With r2SCAN meta-GGA, we obtain for ScCu2Al2 (I4/mmm) a reflectance at 450 nm of 49 %, a reflectance at 550 nm of 53 %, a reflectance at 633 nm of 57 % and a reflectance at 650 nm of 56 %.
Calculations on orthorhombic AgPd₈Ge₂ (Immm, No. 71) with r2SCAN meta-GGA yield a reflectance at 450 nm of 56 %, a reflectance at 550 nm of 61 %, a reflectance at 633 nm of 65 % and a reflectance at 650 nm of 66 %.
With r2SCAN meta-GGA, we obtain for hexagonal Hf₄SbAs₂P (P6̄m2, No. 187) a reflectance at 450 nm of 40 %, a reflectance at 550 nm of 52 %, a reflectance at 633 nm of 58 % and a reflectance at 650 nm of 58 %.
Calculations on monoclinic AgPd₂Mg₈ (C2/m, No. 12) with r2SCAN meta-GGA yield a reflectance at 450 nm of 74 %, a reflectance at 550 nm of 74 %, a reflectance at 633 nm of 68 % and a reflectance at 650 nm of 67 %.
Calculations on CaCu8In3 (R3m) with r2SCAN meta-GGA yield a reflectance at 450 nm of 62 %, a reflectance at 550 nm of 67 %, a reflectance at 633 nm of 67 % and a reflectance at 650 nm of 67 %.
Calculations on Ag3Sn (Pmm2) with r2SCAN meta-GGA yield a reflectance at 450 nm of 68 %, a reflectance at 550 nm of 74 %, a reflectance at 633 nm of 74 % and a reflectance at 650 nm of 73 %.
Calculations on Hf3Nb2B6 (Cmmm) with r2SCAN meta-GGA yield a reflectance at 450 nm of 43 %, a reflectance at 550 nm of 50 %, a reflectance at 633 nm of 49 % and a reflectance at 650 nm of 49 %.
With r2SCAN meta-GGA, we obtain for tetragonal IrNi₃Ca₂Si₄ (P4̄m2, No. 115) a reflectance at 450 nm of 45 %, a reflectance at 550 nm of 55 %, a reflectance at 633 nm of 59 % and a reflectance at 650 nm of 60 %.
Calculations on monoclinic SnPt₂Sr₂ (C2/c, No. 15) with r2SCAN meta-GGA yield a reflectance at 450 nm of 46 %, a reflectance at 550 nm of 51 %, a reflectance at 633 nm of 53 % and a reflectance at 650 nm of 54 %.
With r2SCAN meta-GGA, we obtain for tetragonal Ga₄PtRh₃Y₂ (P4̄m2, No. 115) a reflectance at 450 nm of 53 %, a reflectance at 550 nm of 50 %, a reflectance at 633 nm of 53 % and a reflectance at 650 nm of 56 %.
Calculations on tetragonal Ru₃CrTa₄ (P4/mmm, No. 123) with r2SCAN meta-GGA yield a reflectance at 450 nm of 54 %, a reflectance at 550 nm of 54 %, a reflectance at 633 nm of 54 % and a reflectance at 650 nm of 54 %.
With r2SCAN meta-GGA, we obtain for monoclinic Ga₂Zn₄Ba₃ (C2/m, No. 12) a reflectance at 450 nm of 36 %, a reflectance at 550 nm of 51 %, a reflectance at 633 nm of 61 % and a reflectance at 650 nm of 62 %.
With r2SCAN meta-GGA, we obtain for tetragonal GaZn₃Ca₂Ge₄ (P4̄m2, No. 115) a reflectance at 450 nm of 56 %, a reflectance at 550 nm of 55 %, a reflectance at 633 nm of 57 % and a reflectance at 650 nm of 57 %.
With r2SCAN meta-GGA, we obtain for hexagonal Al₄Nb₅ (P6₃/mcm, No. 193) a reflectance at 450 nm of 49 %, a reflectance at 550 nm of 51 %, a reflectance at 633 nm of 55 % and a reflectance at 650 nm of 56 %.
Calculations on hexagonal Al₃TiC₃ (P6₃/mmc, No. 194) with r2SCAN meta-GGA yield a reflectance at 450 nm of 26 %, a reflectance at 550 nm of 28 %, a reflectance at 633 nm of 32 % and a reflectance at 650 nm of 32 %.
Calculations on SrLa2Bi9 (P4/mmm) with r2SCAN+rVV10 yield a reflectance at 450 nm of 64 %, a reflectance at 550 nm of 68 %, a reflectance at 633 nm of 73 % and a reflectance at 650 nm of 73 %.
With r2SCAN meta-GGA, we obtain for cubic ZnAuHfMg (F4̄3m, No. 216) a reflectance at 450 nm of 41 %, a reflectance at 550 nm of 44 %, a reflectance at 633 nm of 55 % and a reflectance at 650 nm of 57 %.
Calculations on La5RuTe2 (Pbam) with r2SCAN+rVV10 yield a reflectance at 450 nm of 37 %, a reflectance at 550 nm of 48 %, a reflectance at 633 nm of 50 % and a reflectance at 650 nm of 50 %.
Calculations on tetragonal Al₄PtCo₃ (P4/mmm, No. 123) with r2SCAN meta-GGA yield a reflectance at 450 nm of 39 %, a reflectance at 550 nm of 44 %, a reflectance at 633 nm of 45 % and a reflectance at 650 nm of 45 %.
Calculations on cubic RhRuFeSi (F4̄3m, No. 216) with r2SCAN meta-GGA yield a reflectance at 450 nm of 57 %, a reflectance at 550 nm of 54 %, a reflectance at 633 nm of 52 % and a reflectance at 650 nm of 51 %.
With r2SCAN meta-GGA, we obtain for orthorhombic Au₃AgMg₂Y₃ (Amm2, No. 38) a reflectance at 450 nm of 58 %, a reflectance at 550 nm of 62 %, a reflectance at 633 nm of 59 % and a reflectance at 650 nm of 58 %.
Calculations on Y2MgAl2 (P4/mbm) with r2SCAN meta-GGA yield a reflectance at 450 nm of 53 %, a reflectance at 550 nm of 52 %, a reflectance at 633 nm of 52 % and a reflectance at 650 nm of 51 %.
Calculations on rhombohedral Ti₃PdS₆ (R3̄, No. 148) with r2SCAN meta-GGA yield a reflectance at 450 nm of 33 %, a reflectance at 550 nm of 38 %, a reflectance at 633 nm of 42 % and a reflectance at 650 nm of 41 %.
Calculations on tetragonal GaPd₆Hf (P4/mmm, No. 123) with r2SCAN meta-GGA yield a reflectance at 450 nm of 64 %, a reflectance at 550 nm of 58 %, a reflectance at 633 nm of 56 % and a reflectance at 650 nm of 56 %.